Calculated properties

We ran DFT-r2SCAN on CaAgGa6 [P4/mmm] and found that its interband imaginary permittivity ε″ at 3 eV is 20 and its interband imaginary permittivity ε″ at 5 eV is 4.7. When Bi vacancy in Bi2GeSe4 [R-3m] is calculated with r2SCAN+rVV10 with HSE06 band edges (remark: further charges may be stable), the trap level Et − Ev (3+/3-) is 0.06 eV and the trap depth Ec − Et (3+/3-) is 0.80 eV. We ran DFT-r2SCAN on Ga₅Cu₆Sr₃ [Immm] and found that its mean Bader atomic volume of strontium is 19.2 Å3, its mean Bader atomic volume of copper is 16.3 Å3 and its mean Bader atomic volume of gallium is 22.2 Å3. We ran DFT-r2SCAN on SnZnHf₄C₂ [P6̄m2] and found that its principal EFG component Vzz at the Zn site is -12.6 ×10²¹ V/m², its asymmetry parameter η of the Zn EFG tensor is 0.00, its size of the Zn NMR quadrupolar coupling CQ is 37.1 MHz, its Zn NQR frequency ν_NQR (highest line) is 11.1 MHz, its principal EFG component Vzz at the Sn site is -29.7 ×10²¹ V/m² and its asymmetry parameter η of the Sn EFG tensor is 0.00. When Zn3TeO6 [C2/c] is calculated with DFT-r2SCAN, the C44 is 66.9 GPa, the C55 is 47.4 GPa, the C66 is 48.6 GPa, the C15 is -22.3 GPa, the C25 is 0.0 GPa and the C35 is -2.3 GPa. We ran r2SCAN with HSE06 band edges on N on O's site in La2Ti2SiO9 [C2/m] (site 4i at 0.47 0 0.81) and found that its zero-phonon transition energy for electron capture by the q = 0 defect is 2.55 eV, its relaxation energy for electron capture in charge state 0 is 1.29 eV, its average phonon energy for electron capture in charge state 0 is 65 meV, its lower-bound estimate of the Huang–Rhys parameter S for electron trapping in charge state 0 is 19.8, its configuration-coordinate crossing-point barrier for electron capture by the 0 charge state is 0.31 eV and its emission maximum assuming radiative electron capture by a center of charge 0 is 1.26 eV. We ran r2SCAN+rVV10 on Bi₂Mg₅ [C2/c] and found that its real part of the dielectric function at 633 nm is -6.8 and its absorptive part ε2 of the complex permittivity for 633 nm light is 28. When the (11-1) surface of Rb2GeS3 [C2/m] (ending in Rb over S) is calculated with r2SCAN+rVV10, the isotropic surface stress f (tensile positive) is 0.0 N/m.